With r2SCAN with HSE06 band edges, we obtain for Ti3Ir on diamond(110) (remark: this method failed its lab check) a Schottky barrier Φ_n of 4.20 eV and a Schottky barrier Φ_p of 1.10 eV.
Calculations on TiN deposited on GaAs(110) with r2SCAN with HSE06 band edges (remark: this method failed a lab check: a barrier's change between two contacts on one III–V crystal; this method failed a lab check: a barrier's change between two nitrides or other such compounds on Si or Ge) yield a Schottky barrier Φ_n of 0.43 eV and a Schottky barrier Φ_p of 0.79 eV. Experimentally, TiN on GaAs has a Schottky barrier for electrons of 0.83 eV (n-type).
Calculations on the Hf2Ge(211)/MgWO4(010) interface with r2SCAN+rVV10 with HSE06 band edges (remark: this method failed a lab check: a barrier's change between two metals on one substrate) yield a Schottky barrier Φ_n of 0.407 eV and a Schottky barrier Φ_p of 4.41 eV.
With r2SCAN+rVV10 with HSE06 band edges, we obtain for the ZrTe(10-10)/HfS3(001) interface (remark: this method failed a lab check: a barrier's change between two metals on one substrate) a Schottky barrier Φ_n of 0.21 eV and a Schottky barrier Φ_p of 1.73 eV.
With r2SCAN with HSE06 band edges, we obtain for Tl on BAs(110) (remark: this method failed a lab check: a barrier's change between two contacts on one III–V crystal; this method failed a lab check: a barrier's change between two nitrides or other such compounds on Si or Ge) a Schottky barrier Φ_n of 1.58 eV and a Schottky barrier Φ_p of 0.183 eV.
Calculations on the Ti5Se4(110)/KH(100) interface with r2SCAN+rVV10 with HSE06 band edges (remark: this method failed a lab check: a barrier's change between two metals on one substrate) yield a Schottky barrier Φ_n of 1.73 eV and a Schottky barrier Φ_p of 2.77 eV.
Calculations on P4/mbm Nb3Si2(111) on P42/mnm NiF2(100) with r2SCAN+rVV10 with HSE06 band edges (remark: this method failed a lab check: a barrier's change between two metals on one substrate) yield a Schottky barrier Φ_n of 2.21 eV and a Schottky barrier Φ_p of 3.78 eV.
Calculations on TiSi2 deposited on Si(001), with Se segregation with r2SCAN with HSE06 band edges (remark: this method failed its lab check) yield a Schottky barrier Φ_n of 0.46 eV and a Schottky barrier Φ_p of 0.66 eV.
Calculations on NiB on InP(001) with r2SCAN with HSE06 band edges (remark: this method failed its lab check) yield a Schottky barrier Φ_n of 0.30 eV and a Schottky barrier Φ_p of 1.04 eV.
Calculations on YAs deposited on SiGe(001) with r2SCAN with HSE06 band edges (remark: this method failed its lab check) yield a Schottky barrier Φ_n of 0.46 eV and a Schottky barrier Φ_p of 0.58 eV.
With r2SCAN with HSE06 band edges, we obtain for Zr on AlN(000-1) (remark: this method failed its lab check) a Schottky barrier Φ_n of 0.59 eV and a Schottky barrier Φ_p of 5.02 eV.
With r2SCAN with HSE06 band edges, we obtain for InP3 deposited on ZnS(110) (remark: this method failed its lab check) a Schottky barrier Φ_n of 1.62 eV and a Schottky barrier Φ_p of 1.74 eV.
Calculations on the Zr2Si(001)/monoclinic ZrO2(11-1) interface with r2SCAN+rVV10 with HSE06 band edges (remark: this method failed a lab check: a barrier's change between two metals on one substrate) yield a Schottky barrier Φ_n of 0.946 eV and a Schottky barrier Φ_p of 4.26 eV.
Calculations on the RuAl(110)/ZnGa2O4(110) interface with r2SCAN+rVV10 with HSE06 band edges (remark: this method failed a lab check: a barrier's change between two metals on one substrate) yield a Schottky barrier Φ_n of 0.728 eV and a Schottky barrier Φ_p of 3.69 eV.
With r2SCAN with hybrid band edges, we obtain for a ML WS2 channel with an amorphous Ca0.9Hf0.1O1.1 dielectric (remark: a learned potential made the glass; this method failed its lab check) a conduction-band offset (Ca0.9Hf0.1O1.1 minus WS2) of 2.823 eV and a valence-band offset (WS2 minus Ca0.9Hf0.1O1.1) of 0.002 eV.
With r2SCAN+rVV10 with HSE06 band edges, we obtain for the Rh(100)–ML ZrSe3 interface (remark: the sheet didn't stay whole; this method failed a lab check: a barrier's change between two contacts, against spectra) a Schottky barrier Φ_n of 0.256 eV and a Schottky barrier Φ_p of 0.968 eV.